[RPBE] orthorhombic V2OsB2(001) in No. 59: N adsorption energy (RPBE) = -0.63 eV, adsorption energy of SH calculated with the RPBE functional = -2.29 eV, DFT-RPBE adsorption energy of atomic nitrogen minus that of SH = 1.66 eV
[RPBE] hexagonal Zr2Co3Ga(10-12) in No. 194: N adsorption energy (RPBE) = -1.14 eV
[RPBE] BaPt2 in Fd-3m, (111) surface: N adsorption energy (RPBE) = 0.13 eV